{"formula": "CaK3Rb3Br8", "sg": "R-3m, No. 166", "xc": "r2SCAN+rVV10", "field gradient Vzz (Rb) [×10²¹ V/m²]": -2.35, "field gradient's asymmetry (Rb)": 0.79, "quadrupole coupling size (Rb) [MHz]": 7.59, "highest NQR line (Rb) [MHz]": 4.17, "field gradient Vzz (K) [×10²¹ V/m²]": 0.82, "field gradient's asymmetry (K)": 0.53}
{"formula": "Ni3K2S4", "sg": "Fddd, No. 70", "xc": "r2SCAN", "field gradient Vzz (K) [×10²¹ V/m²]": -1.09, "field gradient's asymmetry (K)": 0.25, "quadrupole coupling size (K) [MHz]": 1.59, "highest NQR line (K) [MHz]": 0.802, "field gradient Vzz (S) [×10²¹ V/m²]": -2.23, "field gradient's asymmetry (S)": 0.44}
{"formula": "Hg2K3Cl2F5", "sg": "I4/mmm, No. 139", "xc": "r2SCAN", "field gradient Vzz (Cl) [×10²¹ V/m²]": 12.6, "field gradient's asymmetry (Cl)": 0.00, "quadrupole coupling size (Cl) [MHz]": 25.0, "highest NQR line (Cl) [MHz]": 12.5}
{"formula": "Sc2Ru5GaSi2", "sg": "P4/mbm", "xc": "r2SCAN", "field gradient Vzz (Sc) [×10²¹ V/m²]": -2.89, "field gradient's asymmetry (Sc)": 0.39, "quadrupole coupling size (Sc) [MHz]": 15.4, "highest NQR line (Sc) [MHz]": 3.24, "field gradient Vzz (Ga) [×10²¹ V/m²]": 3.64, "field gradient's asymmetry (Ga)": 0.00}